Computed values

- MgHgS2 (P-4m2): r²SCANh net moment 0.00 μB/formula unit
- Cs<sub>4</sub>PbMnS<sub>4</sub> (cesium lead manganese sulfide) (I-4): DFT-PBE net moment 0.00 μB/formula unit